compound, space group, case, method, result
TiPtSi, P21/m, -, r2SCAN, volume per atom 15 Å^3/atom
tetragonal Fr2TlFeO4, I-4, -, r2SCAN+U, Fe-site μ_spin magnitude (incl. SOC) 3.73 μB
hexagonal Ti2Se, P6_3/mmc, on the lattice of Hf2Se, HSE06, lowest optical phonon frequency at Γ (imaginary shown as negative) 82.82 cm⁻¹
orthorhombic LaScO3(001) grown on cubic BaSnO3(110), -, -, r2SCAN+rVV10, work of interfacial separation 3.23 J/m^2; shortest interfacial contact distance 2.03 Å; interface dipole (ID) -0.183 eV
monoclinic Na2SiS3, P2_1/c, -, r2SCAN, electron effective mass m* 1.30 mₑ
monoclinic NaBr·2H2O, P2_1/c, "(001) facet, top layer Na, then H, from the bulk band edges", HSE06, valence band maximum below the vacuum level 7.7 eV
tetragonal Be2GeSiP4, I-4, -, r2SCAN, E(VB) − E(VB−1) 0.00 eV
CaPt2In7, I4/mmm, -, r2SCAN+rVV10, bulk elastic modulus 76 GPa
orthorhombic CuFeVO5, Pnnm, -, r2SCAN, mass density 3.86 g/cm3; ΔE vs. competing phases 8 meV/atom; E_coh 5.25 eV/atom
monoclinic C12H12CaN2O8, P2_1/c, -, r2SCAN+rVV10, E_exfol 28.7 meV/Å²; E_exfol/atom 35 meV/atom; rigid-layer exfoliation energy 35.9 meV/Å²; monolayer E_vac − E_VBM 6.08 eV
Mn(H2SO4)2(HSO4)2, P21/c, -, r2SCAN+U+rVV10, effective valence band density of states (300 K) 4.3e+20 per cm³; energy separation to the next valence band of the same spin 0.00 eV; depth of the opposite-spin valence-band top below the VBM 1.38 eV
Li2EuPb, Fm-3m, -, r2SCAN, net magnetic moment μ 0.0 μ_B/atom
monoclinic La6PtSe3S2, C2/m, -, r2SCAN+rVV10, "perceptual lightness L* 51; CIELAB a* 25; b* (CIELAB color) 4; CIE 1976 a,b chroma 25"
TaWAl6, C2/m, -, rev-vdW-DF2, "near-Fermi-level density of states (DOS, window half-width ≈ 0.2 eV) 0.408 states/eV per atom"
monoclinic Ba3Sc2Bi4, C2/m, -, r2SCAN+rVV10, ΔE_f -1.0 eV/atom
orthorhombic MgSc2O4, Imma, -, PET-OMAD-S (machine-learned potential), volume per atom 12 Å^3/atom
Cu2RuO3, C2/m, -, r2SCAN, volume per atom 11 Å^3/atom
HfFe5, F-43m, at 2.5 GPa, r2SCAN, lowest optical phonon frequency at Γ (imaginary shown as negative) 167.0 cm⁻¹
monoclinic Na3AlS3, P2_1/c, -, HSE06, "calculated smallest direct band-gap energy E_g,dir 4.07 eV; calculated band gap including spin-orbit coupling 4.07 eV"
monoclinic Ti8C4Bi, C2/m, -, r2SCAN, elastic constant C44 79.3 GPa; elastic constant C55 49.3 GPa; elastic constant C66 88.1 GPa; elastic constant C15 13.3 GPa; elastic constant C25 17.4 GPa; elastic constant C35 -27.7 GPa
monoclinic Ca4Ni3(CN)2C, C2/m, -, r2SCAN, interband contribution to ε_2 at 0.5 eV 53; interband contribution to ε_2 at 0.75 eV 16; interband contribution to ε_2 at 1 eV 5.0; interband contribution to ε_2 at 1.25 eV 8.5; interband contribution to ε_2 at 1.5 eV 20; interband contribution to ε_2 at 2 eV 7.0
Sc2ZnN, Cmcm, -, r2SCAN, volume per atom 15 Å^3/atom
tetragonal Ca3SnTe5, I-4m2, -, r2SCAN, mass density 4.52 g/cm3; ΔE vs. competing phases 93 meV/atom; E_coh 3.56 eV/atom
trigonal RaBiPtO6, P312, -, HSE06, "calculated smallest direct band-gap energy E_g,dir 1.35 eV"